Computed values

Crystal & Space group & Theory & Result \\
\hline
Pt$_5$SiBi & P4/mmm & r2SCAN meta-GGA & Si quadrupolar asymmetry parameter η$_Q$ 0.00; principal component of the electric field gradient at the bismuth site 23.4 ×10²¹ V/m²; Bi quadrupolar asymmetry parameter η$_Q$ 0.00; Bi NQCC (absolute value) 239 MHz; highest Bi NQR frequency 39.8 MHz \\
Ga(PHS$_3$)(SH) & P1 & r²SCAN+rVV10 & hole density-of-states effective mass 5.1 m_e; 300 K effective density of valence-band states N$_V$ 2.9e+20 per cm³; energy separation ΔE to the next valence band 0.54 eV \\